First-principles data

## SnV4Se8 (space group C2/m)
r²SCAN results
tin 5s occupation number per atom: 1.6
barycentre of the filled part of the Sn 5s band referenced to the Fermi energy: -6.42 eV
tin 5p occupation number per atom: 1.8
vanadium 3d occupation number per atom: 3.7
barycentre of the filled part of the V 3d band referenced to the Fermi energy: -1.99 eV
selenium 4p occupation number per atom: 4.5

## intermetallic TaPd6Pt (space group I4/mmm, No. 139)
r²SCAN results
tantalum 5d occupation number per atom: 3.6
barycentre of the filled part of the Ta 5d band referenced to the Fermi energy: -3.82 eV
palladium 4d occupation number per atom: 9.3
barycentre of the filled part of the Pd 4d band referenced to the Fermi energy: -2.88 eV
platinum 5d occupation number per atom: 8.9
barycentre of the filled part of the Pt 5d band referenced to the Fermi energy: -3.94 eV

## intermetallic Fe6CoIr (space group P4/mmm, No. 123)
r²SCAN results
iron 3d occupation number per atom: 6.7
barycentre of the filled part of the Fe 3d band referenced to the Fermi energy: -2.65 eV
cobalt 3d occupation number per atom: 7.7
barycentre of the filled part of the Co 3d band referenced to the Fermi energy: -2.70 eV
iridium 5d occupation number per atom: 8.1
barycentre of the filled part of the Ir 5d band referenced to the Fermi energy: -3.42 eV

## intermetallic Sc6InBi (space group P4/mmm, No. 123)
r²SCAN results
bismuth 6s occupation number per atom: 1.7
barycentre of the filled part of the Bi 6s band referenced to the Fermi energy: -11.82 eV
bismuth 6p occupation number per atom: 4.0
barycentre of the filled part of the Bi 6p band referenced to the Fermi energy: -3.57 eV